Calculated properties

Q: What does r2SCAN+rVV10 give for rhombohedral Ge₄O₃F₉ (R3)?
A: The unit cell volume (hexagonal axes, 48 atoms) is 589.9 Å³ and the volume per atom is 12.29 Å³.

Task: estimate the PET-OMat-S (machine-learned potential) result for tetragonal HfRhNiZn (I-4m2).
Answer: unit cell volume 117.9 Å³ and number of formula units Z 2

Q: What does AM05 give for cubic LiCu₃ZrTe₄ (P-43m)?
A: The unit cell volume (Z = 1) is 229.7 Å³.

Task: estimate the PW91 result for 2H-copper gallium oxide (P6₃/mmc).
Answer: cell volume 91.44 Å³ and number of formula units Z 2

Q: What does PET-OMat-S (machine-learned potential) give for trigonal ScB₂N₃ (P3m1)?
A: The unit cell volume (Z = 2) is 101.6 Å³.

Task: estimate the DFT-PBE result for orthorhombic GeZrO₃ (Amm2).
Answer: volume of the conventional unit cell 145.4 Å³ and number of formula units Z 2

Q: What does DFT (LDA) give for orthorhombic CsPbSnCl₅ (Fmmm)?
A: The volume of the unit cell is 1759 Å³ and the number of formula units Z is 8.

Q: What does MACE-MPA-0 (machine-learned potential) give for tetragonal Ti₃In (I4/mmm)?
A: The cell volume (Z = 2) is 144.8 Å³ and the volume per atom is 18.10 Å³.

Task: estimate the DFT-r2SCAN result for hexagonal Sc₂Ni₃As (P6₃/mmc).
Answer: conventional cell volume 167.6 Å³, number of atoms in the cell 12 and volume per atom 13.97 Å³

Task: estimate the PET-OMAD-S (machine-learned potential) result for cubic YSc₃S₄ (Pm-3m).
Answer: cell volume V 143.9 Å³, number of atoms in the cell 8 and volume per atom 17.98 Å³

Task: estimate the DFT-r2SCAN result for monoclinic RbAc₂CuTeSe₃ (Cc).
Answer: volume of the unit cell (Z = 4) 974.4 Å³

Q: What does DFT-PBEsol give for orthorhombic Ta₂HfW₅ (Pmm2)?
A: The cell volume is 135.1 Å³ and the number of atoms in the cell is 8.

Task: estimate the DFT-r2SCAN result for monoclinic ZrNbV₄ (Cm).
Answer: unit cell volume 755.6 Å³ and number of formula units Z 8

Q: What does PET-OMat-S (machine-learned potential) give for tetragonal Au₃GaTe₄ (I-42m)?
A: The unit-cell volume (Z = 2) is 493.8 Å³ and the volume per atom is 30.86 Å³.

Q: What does r2SCAN+rVV10 give for trigonal TiRuS₃ (P-31c)?
A: The unit cell volume (Z = 4) is 328.8 Å³.

Task: estimate the GFN1-xTB (tight binding) result for TiMo2S5Se (P3m1) (remark: doubtful: it relaxed to a cell whose proportions differ from the given one's by over 8%).
Answer: unit cell volume (Z = 1) 160.9 Å³

Task: estimate the PET-MAD-S 1.6 (machine-learned potential) result for Pb3ZnTe4 (Cmmm).
Answer: unit cell volume 514.6 Å³ and number of atoms in the cell 16

Task: estimate the r2SCANh result for monoclinic Sn₇TaO₁₆ (C2).
Answer: cell volume V (48 atoms) 573.1 Å³

Q: What does r2SCAN+D3(BJ) give for SiBiTe3 (P-31m)?
A: The conventional cell volume (10 atoms) is 336.8 Å³.

Q: What does DFT-r2SCAN give for Ni4Pt5Ag (P4/mmm)?
A: The unit cell volume (10 atoms) is 137.4 Å³ and the volume per atom is 13.74 Å³.

Task: estimate the PET-OMAD-S (machine-learned potential) result for trigonal ZrSi₄C₅ (P3m1).
Answer: cell volume 114.5 Å³ and number of atoms in the cell 10

Q: What does r2SCAN+rVV10 give for rhombohedral KLa₃Se₄ (R-3m)?
A: The unit cell volume (hexagonal axes, 24 atoms) is 716.6 Å³ and the volume per atom is 29.86 Å³.

Task: estimate the DFT-PBE result for monoclinic Y₃CoSi₃ (C2/m).
Answer: unit cell volume (Z = 4) 550.5 Å³ and volume per atom 19.66 Å³

Q: What does r2SCAN+D3(BJ)-ATM give for tetragonal PtAu₄Ag₄ (I4/mmm)?
A: The unit-cell volume is 304.8 Å³ and the number of formula units Z is 2.

Task: estimate the DFT-r2SCAN result for monoclinic Mg₂Pd₃Zn₄ (C2/m).
Answer: unit cell volume (Z = 2) 266.2 Å³ and volume per atom 14.79 Å³

Task: estimate the DFT-r2SCAN result for tetragonal SmFe₄Al₈ (I4/mmm).
Answer: conventional cell volume 384.5 Å³ and number of formula units Z 2

Task: estimate the r2SCAN+rVV10 result for monoclinic Rb₂UAs₂S₆ (C2/m).
Answer: unit cell volume 647.0 Å³ and number of atoms in the cell 22

Q: What does DFT-r2SCAN give for Ba24Nb15O60(SeO4) (R3m)?
A: The cell volume V (hexagonal axes, Z = 3) is 5423 Å³ and the volume per atom is 17.38 Å³.

Task: estimate the PBE+D3(BJ) result for cubic perovskite potassium magnesium trifluoride (Pm-3m).
Answer: unit cell volume (Z = 1) 64.91 Å³ and volume per atom 12.98 Å³

Q: What does DFT-r2SCAN give for CPb3 (P3m1)?
A: The cell volume (12 atoms) is 323.5 Å³.

Task: estimate the PET-OMAD-S (machine-learned potential) result for orthorhombic Zn₃O₂S (Imm2).
Answer: unit cell volume (Z = 2) 166.7 Å³

Task: estimate the r2SCAN+rVV10 result for CsRbUSe3 (C2/c).
Answer: unit cell volume 927.8 Å³ and number of formula units Z 4